First-principles data

- CsMo3S3 in P63/m: r2SCAN bare Drude plasma energy 1.74 eV, smallest eigenvalue of the unscreened plasma frequency tensor 0.00 eV, lowest plasmon energy ħω_pl 0.84 eV, interband absorption edge 2.14 eV, above-plasmon transparency window width 1.30 eV, solar-weighted absorptance of an optically thick sample 67 %
- Li2Cd5O5 in C2/m: r2SCAN bare Drude plasma energy 1.52 eV, smallest eigenvalue of the unscreened plasma frequency tensor 1.06 eV, interband absorption edge 0.33 eV, solar-weighted absorptance of an optically thick sample 76 %, T_vis of a 10 nm film 70 %, hyperbolic bandwidth 0.00 eV
- Ti2AlSb3 in P-4m2: r2SCAN bare Drude plasma energy 3.42 eV, smallest eigenvalue of the unscreened plasma frequency tensor 1.57 eV, lowest plasmon energy ħω_pl 17.07 eV, solar-weighted absorptance of an optically thick sample 49 %, T_vis of a 10 nm film 20 %, hyperbolic bandwidth 0.00 eV
- Nb4Ni2C in Fd-3m: r2SCAN bare Drude plasma energy 1.67 eV, lowest plasmon energy ħω_pl 20.69 eV, solar-weighted absorptance of an optically thick sample 42 %, T_vis of a 10 nm film 18 %, absorptive part ε2 of the interband dielectric function averaged from 800 to 2500 nm 44
- TiFe6Al in P4/mmm: r2SCAN bare Drude plasma energy 3.54 eV, smallest eigenvalue of the unscreened plasma frequency tensor 3.11 eV, lowest plasmon energy ħω_pl 18.17 eV, plasmonic figure of merit −ε′/ε″ at 633 nm 0.15, solar-weighted absorptance of an optically thick sample 39 %, T_vis of a 10 nm film 20 %
- La2Zn2Sn3 in Cmcm: r2SCAN bare Drude plasma energy 2.35 eV, smallest eigenvalue of the unscreened plasma frequency tensor 2.12 eV, lowest plasmon energy ħω_pl 13.08 eV, solar-weighted absorptance of an optically thick sample 42 %, T_vis of a 10 nm film 19 %, hyperbolic bandwidth 0.00 eV
- Sr3Cu2Zn4 in C2/m: r2SCAN bare Drude plasma energy 3.87 eV, smallest eigenvalue of the unscreened plasma frequency tensor 2.68 eV, lowest plasmon energy ħω_pl 10.34 eV, plasmonic figure of merit −ε′/ε″ at 633 nm 0.95, solar-weighted absorptance of an optically thick sample 31 %, T_vis of a 10 nm film 38 %
- ZrTi5Zn4 in P4/mmm: r2SCAN bare Drude plasma energy 2.42 eV, smallest eigenvalue of the unscreened plasma frequency tensor 1.00 eV, lowest plasmon energy ħω_pl 15.52 eV, plasmonic figure of merit −ε′/ε″ at 633 nm 0.08, solar-weighted absorptance of an optically thick sample 43 %, T_vis of a 10 nm film 22 %
- AcIrZn in P63/mmc: r2SCAN bare Drude plasma energy 4.15 eV, smallest eigenvalue of the unscreened plasma frequency tensor 4.09 eV, solar-weighted absorptance of an optically thick sample 42 %, T_vis of a 10 nm film 17 %, absorptive part ε2 of the interband dielectric function averaged from 800 to 2500 nm 29
- VCoNi2 in I-4m2: r2SCAN bare Drude plasma energy 3.94 eV, smallest eigenvalue of the unscreened plasma frequency tensor 3.80 eV, lowest plasmon energy ħω_pl 12.48 eV, solar-weighted absorptance of an optically thick sample 35 %, T_vis of a 10 nm film 9 %, hyperbolic bandwidth 0.00 eV
- VNi9Ge2 in P4/mmm: r2SCAN bare Drude plasma energy 2.05 eV, smallest eigenvalue of the unscreened plasma frequency tensor 1.45 eV, lowest plasmon energy ħω_pl 17.51 eV, plasmonic figure of merit −ε′/ε″ at 633 nm 0.35, solar-weighted absorptance of an optically thick sample 33 %, T_vis of a 10 nm film 15 %
- HfGa in Cmcm: r2SCAN bare Drude plasma energy 4.42 eV, smallest eigenvalue of the unscreened plasma frequency tensor 3.16 eV, lowest plasmon energy ħω_pl 15.54 eV, solar-weighted absorptance of an optically thick sample 49 %, T_vis of a 10 nm film 34 %, hyperbolic bandwidth 0.00 eV
- RhIrPd in Pmmn: r2SCAN bare Drude plasma energy 6.62 eV, smallest eigenvalue of the unscreened plasma frequency tensor 5.85 eV, plasmonic figure of merit −ε′/ε″ at 633 nm 1.1, solar-weighted absorptance of an optically thick sample 18 %, T_vis of a 10 nm film 12 %, hyperbolic bandwidth 0.00 eV
- Ca2CoZnN in P4/mmm: r2SCAN bare Drude plasma energy 3.57 eV, lowest plasmon energy ħω_pl 8.29 eV, plasmonic figure of merit −ε′/ε″ at 633 nm 0.33, solar-weighted absorptance of an optically thick sample 45 %, T_vis of a 10 nm film 43 %, hyperbolic bandwidth 0.00 eV
- Ba2PdP in P21/m: r²SCAN+rVV10 bare Drude plasma energy 2.08 eV, smallest eigenvalue of the unscreened plasma frequency tensor 1.15 eV, lowest plasmon energy ħω_pl 9.45 eV, solar-weighted absorptance of an optically thick sample 63 %, T_vis of a 10 nm film 41 %, hyperbolic bandwidth 0.00 eV
- LaPtGa in Pnma: r2SCAN bare Drude plasma energy 3.09 eV, smallest eigenvalue of the unscreened plasma frequency tensor 2.74 eV, lowest plasmon energy ħω_pl 13.00 eV, plasmonic figure of merit −ε′/ε″ at 633 nm 0.10, solar-weighted absorptance of an optically thick sample 41 %, T_vis of a 10 nm film 32 %